Computed values

GGA-PBEsol gives SrPdAuGe2 (F222) a conventional cell volume (Z = 4) of 402.8 Å³.
r2SCAN meta-GGA predicts that ZnCuCsF6 (P312, No. 149) has a unit-cell volume (9 atoms) of 156.3 Å³.
r²SCAN+rVV10 gives Cs3Y3HfS8 (R-3m) a unit-cell volume (hexagonal axes, 45 atoms) of 1324 Å³.
r²SCAN+SOC gives Zr4SnC2Sb (P-6m2) a cell volume of 144.4 Å³ and a number of formula units Z of 1.